According to N12, a neutral silver monovacancy (v(Ag)) in NaAgV2O4F4 [P2/c, no. 13] (cell size N_atoms = 48) has a total magnetic moment per cell of 1 Bohr magnetons and a largest single-site spin moment (m_max) of 0.198 Bohr magnetons.
At the r²SCAN+D3(BJ)-ATM level, phosphorus replacing selenium (P(Se)) (site 1 of 3) in Sn2PtS3Se3 [P3m1, no. 156] (1 of 12 replaced) shows a total magnetic moment per cell of 1 Bohr magnetons and a largest single-site spin moment (m_max) of 0.318 Bohr magnetons.
According to GGA-PBEsol, a neutral Fe vacancy in Ba3NbFe2O9 [P-3m1] (30-atom cell) has a total magnetic moment per cell of 9.803 Bohr magnetons and a largest single-site spin moment (m_max) of 2.591 Bohr magnetons.
According to GGA-PBEsol, a neutral C vacancy in K2MgC2O6 [R-3m] (44-atom cell) has a total magnetic moment per cell of 4 Bohr magnetons and a largest single-site spin moment (m_max) of 1.159 Bohr magnetons.
According to GGA-PBEsol, a neutral native lithium interstitial (Li(i)) in CsLiMnTe2 [I-4m2, no. 119] (cell size N_atoms = 45) (remark: not the ground state) has a total magnetic moment per cell of 44 Bohr magnetons and a largest single-site spin moment (m_max) of 4.298 Bohr magnetons.
According to r²SCAN+D3(BJ), Hf substituting for Nb in fergusonite LaNbO4 [C2/c] (1 in 4) has a total magnetic moment per cell of 1 Bohr magnetons and a largest single-site spin moment (m_max) of 0.277 Bohr magnetons.
At the r²SCAN level, nitrogen replacing oxygen (N(O)) (site 3 of 4) in CuInW2O8 [P2, no. 3] (1 of 16 replaced) shows a total magnetic moment per cell of 1 Bohr magnetons and a largest single-site spin moment (m_max) of 0.471 Bohr magnetons.
According to LDA, a neutral silicon monovacancy (V(Si)) in Li2SiTeO6 [R3, no. 146] (cell size N_atoms = 70) has a total magnetic moment per cell of 0.004 Bohr magnetons and a largest single-site spin moment (m_max) of 0.000 Bohr magnetons.